DFT results

r²SCAN run on Ba2La(CO3)3F [P21/m] finished: ε(0) = 9.5
r²SCAN run on pyrite-type CdS2 finished: ε(0) = 13.0